- Tl2LiYI6 [Fm-3m]: DFT (r2SCAN) (remark: doubtful) mean electron mass 0.43 m_e
- orthorhombic GaZnBa₃ [Cmcm]: r2SCAN+rVV10 elastic constant (C44) 9.1 GPa, elastic constant (C55) 14.0 GPa, elastic constant (C66) 9.0 GPa
- Hf2N2IBr [P21/m], (001) surface: DFT (r2SCAN) surface energy 0.02 J/m2
- orthorhombic zirconium monogermanide [Cmcm]: DFT (r2SCAN) shear modulus 71.6 GPa, Young's modulus 182 GPa, Poisson ratio 0.27, density 7.25 g/cm³, hydrostatic bulk modulus 131 GPa, universal anisotropy index 1.1
- cubic AlTiNi₂ [Fm3̄m]: r2SCANh spin moment of Ni 0.21 μB
- orthorhombic GaZrPd₂ [Pmmn]: DFT (r2SCAN) permittivity at 633 nm (ε1) 5.5, permittivity at 633 nm (ε2) 24
- TaNbS4 [R3m], 2 + 2 superlattice: HISS density of states within about 0.4 eV of the Fermi level 0.448 states/eV per atom
- hexagonal SnNi₆Sb [P6̄m2], 1 + 1 superlattice: hybrid DFT (HSE06) density of states within about 0.4 eV of the Fermi level 0.415 states/eV per atom